crystal & space group & system & theory & result \\
\hline
LaMg4Cu & P-62m & (11-20) surface, ending in Mg over 2 Mg and, on the other side, ending in Mg over 2 La & r2SCAN & mean E_surf 0.91 J/m²; average tensile surface stress (τ11 + τ22)/2 0.6 N/m \\
Ni2La2SbAs & P-6m2 & (0001) slab, terminated by a half-occupied layer of La, with NiAs beneath and, on the other side, terminated by a half-occupied layer of La, with NiSb beneath & r2SCAN & mean E_surf 1.35 J/m²; average tensile surface stress (τ11 + τ22)/2 0.0 N/m \\
Ga3Fe3Mn2 & Pmmm & (100) slab, Mn2Fe2-terminated, with FeGa3 beneath and, on the other side, FeGa3-terminated, with Mn2Fe2 beneath & r2SCAN & mean E_surf 1.94 J/m²; average tensile surface stress (τ11 + τ22)/2 0.9 N/m \\
Ca3GeN & Pm-3m & (210) slab, Ca2N-terminated, with CaGe beneath and, on the other side, CaGe-terminated, with Ca2N beneath & r2SCAN & mean E_surf 0.99 J/m²; average tensile surface stress (τ11 + τ22)/2 0.6 N/m \\
Zn4PtPdLa2 & Amm2 & (102) slab, La-terminated, with La, Zn and Pt beneath and, on the other side, Zn-terminated, with PdZn beneath & r2SCAN & mean E_surf 1.19 J/m²; average tensile surface stress (τ11 + τ22)/2 1.0 N/m \\
double perovskite OsBa2LiO6 & - & (100) slab, O-terminated, with 2 Ba beneath and, on the other side, LiOsO4-terminated, with O beneath & r2SCAN & mean E_surf 1.06 J/m²; average tensile surface stress (τ11 + τ22)/2 0.6 N/m \\
Zr3O & R32 & (0001) surface, ending in O over 3 Zr and, on the other side, ending in 3 Zr over O & r2SCAN & mean E_surf 1.90 J/m²; average tensile surface stress (τ11 + τ22)/2 0.6 N/m \\
GaNiY & Pnma & (100) slab, terminated by a half-occupied layer of Y, with Y beneath and, on the other side, terminated by a half-occupied layer of Y, with Ga beneath & r2SCAN & mean E_surf 1.52 J/m²; average tensile surface stress (τ11 + τ22)/2 1.2 N/m \\
AlGa3 & Cmmm & (110) slab, GaAl-terminated, with 2 Ga beneath and, on the other side, terminated by 2 Ga, with GaAl beneath & r2SCAN & mean E_surf 0.49 J/m²; average tensile surface stress (τ11 + τ22)/2 1.4 N/m \\
Ga2Ca3Si3O12 garnet & - & (110) slab, terminated by a half-occupied layer of O, with 2 O beneath and, on the other side, terminated by a half-occupied layer of O, with Ga2O2 beneath & r2SCAN & mean E_surf 1.64 J/m²; E − E_VBM of occupied surface states 1.59 eV; E_CBM − ESS (lowest unoccupied surface state) 0.36 eV; average tensile surface stress (τ11 + τ22)/2 -1.0 N/m \\
FeMnSi2 & P21 & (010) slab, FeSi-terminated, with MnSi beneath and, on the other side, MnSi-terminated, with FeSi beneath & r2SCAN & mean E_surf 1.88 J/m²; average tensile surface stress (τ11 + τ22)/2 1.6 N/m \\
Ba2Fe2N3 & Cmce & (010) surface, ending in N over Ba and, on the other side, ending in Ba over Fe & r2SCAN & mean E_surf 0.88 J/m²; average tensile surface stress (τ11 + τ22)/2 0.2 N/m \\
CuAg2AsSe4 & I-4 & (001) slab, terminated by a half-occupied layer of AgCu, with 2 Se beneath & r²SCAN+rVV10 & mean E_surf 0.54 J/m²; average tensile surface stress (τ11 + τ22)/2 0.4 N/m \\
Ru7Ta & P-6m2 & (0001) slab, TaRu3-terminated, with 4 Ru beneath and, on the other side, terminated by 4 Ru, with TaRu3 beneath & r2SCAN & mean E_surf 2.60 J/m²; average tensile surface stress (τ11 + τ22)/2 3.1 N/m \\
Pd2Sr3Sb4 & C2/m & (100) slab, Sb-terminated, with Sb beneath and, on the other side, Sr-terminated, with Pd beneath & r²SCAN+rVV10 & mean E_surf 0.87 J/m²; average tensile surface stress (τ11 + τ22)/2 0.4 N/m \\
D024 Pd3Ti & - & (10-11) slab, terminated by a half-occupied layer of Pd, with Pd3Ti beneath and, on the other side, terminated by a half-occupied layer of Pd, with TiPd beneath & r2SCAN & mean E_surf 2.01 J/m²; average tensile surface stress (τ11 + τ22)/2 1.7 N/m \\
Al2GaIr2NiTi3 & Amm2 & (010) slab, Al-terminated, with Ir beneath and, on the other side, TiNiGa-terminated, with Al beneath & r2SCAN & mean E_surf 2.36 J/m²; average tensile surface stress (τ11 + τ22)/2 2.3 N/m \\
U3Si2C2 & I4/mmm & (001) slab, U-terminated, with Si, U and C beneath and, on the other side, Si-terminated, with U and C beneath & r2SCAN & mean E_surf 1.83 J/m²; average tensile surface stress (τ11 + τ22)/2 1.4 N/m \\
Sr3CaFe4O12 & Amm2 & (011) surface, ending in half a plane of O over Sr2Fe2O and, on the other side, ending in half a plane of O over SrCaFe2O2, 4 O and O & r2SCAN & mean E_surf 1.08 J/m²; average tensile surface stress (τ11 + τ22)/2 0.8 N/m \\
Sr2GdO4 & Pbam & (010) surface, ending in Sr over O and, on the other side, ending in O over Gd & r2SCAN & mean E_surf 0.95 J/m²; average tensile surface stress (τ11 + τ22)/2 0.0 N/m \\
PdRhMg4 & P4/mmm & (100) slab, Mg2Rh-terminated, with Mg2Pd beneath and, on the other side, Mg2Pd-terminated, with Mg2Rh beneath & r2SCAN & mean E_surf 1.47 J/m²; average tensile surface stress (τ11 + τ22)/2 1.4 N/m \\
Rh7Mg4P6 & Im-3m & (110) slab, terminated by 2 Rh, with 2 P beneath and, on the other side, Mg2RhP2-terminated, with 2 Rh beneath & r2SCAN & mean E_surf 1.60 J/m²; average tensile surface stress (τ11 + τ22)/2 0.2 N/m \\
C15 Laves phase Pd2Ba & - & (100) slab, terminated by 2 Pd, with Ba beneath and, on the other side, Ba-terminated, with 2 Pd beneath & r2SCAN & mean E_surf 1.01 J/m²; average tensile surface stress (τ11 + τ22)/2 1.5 N/m \\
PtIr2V3 & P4/mmm & (001) slab, V-terminated, with Ir, V and Ir beneath and, on the other side, Pt-terminated, with V beneath & r2SCAN & mean E_surf 2.68 J/m²; average tensile surface stress (τ11 + τ22)/2 0.2 N/m \\
Al4Mo & Cm & (010) slab, Al-terminated, with 2 Al beneath and, on the other side, Mo-terminated, with Al beneath & r2SCAN & mean E_surf 1.60 J/m²; average tensile surface stress (τ11 + τ22)/2 1.6 N/m \\
CrSi2-type TaGe2 & - & (10-10) slab, Ta-terminated, with 2 Ge beneath and, on the other side, terminated by 2 Ge, with Ge beneath & r2SCAN & mean E_surf 1.66 J/m²; average tensile surface stress (τ11 + τ22)/2 1.7 N/m \\
PdBaSi3 & I4mm & (001) slab, Ba-terminated, with Si beneath and, on the other side, Pd-terminated, with 2 Si beneath & r2SCAN & mean E_surf 0.94 J/m²; average tensile surface stress (τ11 + τ22)/2 0.8 N/m \\
In9Ni4Y11 & Cmmm & (110) slab, Y-terminated, with YIn beneath and, on the other side, YIn-terminated, with YIn and In beneath & r2SCAN & mean E_surf 1.09 J/m²; average tensile surface stress (τ11 + τ22)/2 0.9 N/m \\
PtLa4Te2S & P2/m & (100) slab, La-terminated, with PtTe beneath and, on the other side, La-terminated, with TeS beneath & r²SCAN+rVV10 & mean E_surf 1.28 J/m²; average tensile surface stress (τ11 + τ22)/2 0.3 N/m \\
SrS3 & Aea2 & (011) surface, ending in S over 2 S and, on the other side, ending in Sr over 2 S & r²SCAN+rVV10 & mean E_surf 0.71 J/m²; average tensile surface stress (τ11 + τ22)/2 0.6 N/m \\
weberite CrNiNa2F7 & - & (110) slab, terminated by a half-occupied layer of F, with F and 2 F beneath & r²SCAN+U & mean E_surf 0.71 J/m²; E − E_VBM of occupied surface states 0.87 eV; E_CBM − ESS (lowest unoccupied surface state) 1.35 eV; average tensile surface stress (τ11 + τ22)/2 0.9 N/m \\
L12 ZnPt3 & - & (100) slab, PtZn-terminated, with 2 Pt beneath and, on the other side, terminated by 2 Pt, with PtZn beneath & r2SCAN & mean E_surf 1.89 J/m²; average tensile surface stress (τ11 + τ22)/2 3.0 N/m \\